Calculated properties

Calculations on Ga₃O₄ [No. 14] with DFT (r2SCAN) yield a volume of the conventional unit cell of 404.3 Å³ and a number of atoms in the cell of 28.
With DFT (PBE), we obtain for manganese difluoride [No. 162] a volume of the conventional unit cell of 119.0 Å³, a number of formula units Z of 3 and a volume per atom of 13.22 Å³.
Calculations on Be₂Zn₃CdSe₄Te₂ [No. 1] with hybrid DFT (HSE06) yield a volume of the conventional unit cell of 283.3 Å³ and a number of atoms in the cell of 12.
With DFT (r2SCAN), we obtain for Ca₂NiSbO₆ [No. 225] a volume of the conventional unit cell of 455.7 Å³ and a number of atoms in the cell of 40.